First-principles data

With r2SCAN+rVV10, we obtain for Sn2WO7 (Pmma) a unit-cell volume (20 atoms) of 270.6 Å³. With r2SCAN+U+rVV10, we obtain for AlMoBr7 (Pc) a unit cell volume of 603.4 Å³ and a number of formula units Z of 2. With DFT-HSE06, we obtain for LaSc4P4As (Imm2) a unit cell volume (20 atoms) of 417.7 Å³. Calculations on RbTaTe3 (P63/mmc) with DFT-r2SCAN yield a unit cell volume (10 atoms) of 357.1 Å³.